Formula, Symmetry, Theory, Result
Pd5Ge, C2/m, r²SCAN, cell volume V (24 atoms) 358.6 Å³
hexagonal ordered Ta0.5Nb0.5N, P-6, GGA-PBEsol, unit cell volume 135.0 Å³; number of atoms in the cell 12; volume per atom 11.25 Å³
monoclinic Ca2Ga3Al, Cm, DFT-LDA, cell volume V 240.3 Å³; number of formula units Z 2
cubic CuZr, Pm-3m, PET-MAD-S 1.6 (machine-learned potential), unit cell volume (Z = 1) 34.49 Å³
orthorhombic AcAsTe, Pnma, r2SCAN+D4, volume of the unit cell 371.4 Å³; number of formula units Z 4
tetragonal FePt4Ni4, I4/mmm, EAM (force field), unit-cell volume 223.2 Å³; number of atoms in the cell 18; volume per atom 12.40 Å³
hexagonal manganous sulfide, P63/mmc, PET-OMat-S (machine-learned potential), unit-cell volume (4 atoms) 60.40 Å³; volume per atom 15.10 Å³
tetragonal cuprous aluminum tetrabromide, I-4, PET-MAD-S 1.6 (machine-learned potential), unit cell volume 354.1 Å³; number of atoms in the cell 12
monoclinic ordered La4YSbSe0.5S1.5, C2/m, PET-OMat-S (machine-learned potential), cell volume 977.4 Å³; number of atoms in the cell 32
monoclinic Mg2Sn2GeO8, C2, MACE-MPA-0+D3(BJ) (machine-learned potential), cell volume V 309.9 Å³; number of atoms in the cell 26
tetragonal Mn5B2Si, I4/mcm, GGA-PBE, cell volume V (32 atoms) 317.8 Å³
orthorhombic Pt2GeSi, Pmn21, GGA-PBE, unit cell volume 129.0 Å³; number of formula units Z 2